- L12 NbIr3(110) on top of tetragonal ScVO4(101): r2SCAN+rVV10 (remark: this method failed a lab check: work of separation) work of separation (WoS) 1.91 J m⁻²
- monoclinic As2 Ga5 P3 in C2, (100) face, 17.5 Å slab: r²SCAN mean distance to the closest neighbouring atom 2.396 Å, slab thickness between the outermost nuclei 16.55 Å, min. internuclear distance 2.337 Å